Simulation summary

| formula | space group | method | result |
|---|---|---|---|
| ScHf7Zr2 | Cmmm | r2SCAN meta-GGA | absorptive part of the interband relative permittivity at 0.5 eV 81; absorptive part of the interband relative permittivity at 0.75 eV 49; absorptive part of the interband relative permittivity at 1 eV 37; absorptive part of the interband relative permittivity at 1.25 eV 27; absorptive part of the interband relative permittivity at 1.5 eV 26; absorptive part of the interband relative permittivity at 2 eV 21 |
| BiO2Zr2 | #139 | r2SCAN meta-GGA | absorptive part of the interband relative permittivity at 3 eV 12; absorptive part of the interband relative permittivity at 5 eV 8.7 |
| Hf2Pd9Sn | #123 | r2SCAN meta-GGA | absorptive part of the interband relative permittivity at 3 eV 18; absorptive part of the interband relative permittivity at 5 eV 8.0 |
| Ba2CuGa4Pt3 | #115 | r2SCAN meta-GGA | absorptive part of the interband relative permittivity at 3 eV 8.0; absorptive part of the interband relative permittivity at 5 eV 6.5 |
| PdRhSi2Y | #119 | r2SCAN meta-GGA | absorptive part of the interband relative permittivity at 0.5 eV 60; absorptive part of the interband relative permittivity at 0.75 eV 47; absorptive part of the interband relative permittivity at 1 eV 33; absorptive part of the interband relative permittivity at 1.25 eV 29; absorptive part of the interband relative permittivity at 1.5 eV 24; absorptive part of the interband relative permittivity at 2 eV 13 |
| CuGa2Te4 | P-42m | r2SCAN+rVV10 | absorptive part of the interband relative permittivity at 3 eV 7.0; absorptive part of the interband relative permittivity at 5 eV 11 |
| Au2Nb2Pt | #71 | r2SCAN meta-GGA | absorptive part of the interband relative permittivity at 3 eV 16; absorptive part of the interband relative permittivity at 5 eV 12 |
| S2SbY3 | #164 | r2SCAN meta-GGA | absorptive part of the interband relative permittivity at 3 eV 5.3; absorptive part of the interband relative permittivity at 5 eV 6.2 |
| GaRh2Y | #166 | r2SCAN meta-GGA | absorptive part of the interband relative permittivity at 3 eV 9.7; absorptive part of the interband relative permittivity at 5 eV 6.9 |
| CoCu2Al3 | P4/mmm | r2SCAN meta-GGA | absorptive part of the interband relative permittivity at 3 eV 15; absorptive part of the interband relative permittivity at 5 eV 8.9 |
| NdZn3 | #62 | r2SCAN meta-GGA | absorptive part of the interband relative permittivity at 3 eV 16; absorptive part of the interband relative permittivity at 5 eV 7.0 |
| Ga3Ta | #139 | r2SCAN meta-GGA | absorptive part of the interband relative permittivity at 0.5 eV 5.2; absorptive part of the interband relative permittivity at 0.75 eV 10; absorptive part of the interband relative permittivity at 1 eV 11; absorptive part of the interband relative permittivity at 1.25 eV 13; absorptive part of the interband relative permittivity at 1.5 eV 16; absorptive part of the interband relative permittivity at 2 eV 24 |
| Al5NiSc | #123 | r2SCAN meta-GGA | absorptive part of the interband relative permittivity at 3 eV 19; absorptive part of the interband relative permittivity at 5 eV 8.9 |
| Ca3Mg2Ag | Cmmm | r2SCAN meta-GGA | absorptive part of the interband relative permittivity at 3 eV 5.2; absorptive part of the interband relative permittivity at 5 eV 2.2 |
| BaGa2Ni4Y2 | #12 | r2SCAN meta-GGA | absorptive part of the interband relative permittivity at 3 eV 10; absorptive part of the interband relative permittivity at 5 eV 5.8 |
| GeNi2Rh2Si | #26 | r2SCAN meta-GGA | absorptive part of the interband relative permittivity at 0.5 eV 54; absorptive part of the interband relative permittivity at 0.75 eV 48; absorptive part of the interband relative permittivity at 1 eV 30; absorptive part of the interband relative permittivity at 1.25 eV 22; absorptive part of the interband relative permittivity at 1.5 eV 22; absorptive part of the interband relative permittivity at 2 eV 21 |
| HfMg2Pd2 | #65 | r2SCAN meta-GGA | absorptive part of the interband relative permittivity at 0.5 eV 51; absorptive part of the interband relative permittivity at 0.75 eV 36; absorptive part of the interband relative permittivity at 1 eV 27; absorptive part of the interband relative permittivity at 1.25 eV 20; absorptive part of the interband relative permittivity at 1.5 eV 15; absorptive part of the interband relative permittivity at 2 eV 8.5 |
| Cr5Ti | #65 | r2SCAN meta-GGA | absorptive part of the interband relative permittivity at 3 eV 21; absorptive part of the interband relative permittivity at 5 eV 11 |
| BiRh2Te2 | #194 | r2SCAN+rVV10 | absorptive part of the interband relative permittivity at 3 eV 11; absorptive part of the interband relative permittivity at 5 eV 4.8 |
| BaGaPtZn2 | #44 | r2SCAN meta-GGA | absorptive part of the interband relative permittivity at 3 eV 7.9; absorptive part of the interband relative permittivity at 5 eV 4.1 |
| CoZn2Zr6 | #189 | r2SCAN meta-GGA | absorptive part of the interband relative permittivity at 3 eV 15; absorptive part of the interband relative permittivity at 5 eV 8.9 |
| BaMg2Si2 | P4/nmm | r2SCAN meta-GGA | absorptive part of the interband relative permittivity at 3 eV 16; absorptive part of the interband relative permittivity at 5 eV 6.3 |
| MnRuTa2 | #225 | r2SCAN meta-GGA | absorptive part of the interband relative permittivity at 3 eV 32; absorptive part of the interband relative permittivity at 5 eV 16 |
| AgPdPt2Sc4 | #166 | r2SCAN meta-GGA | absorptive part of the interband relative permittivity at 3 eV 4.6; absorptive part of the interband relative permittivity at 5 eV 12 |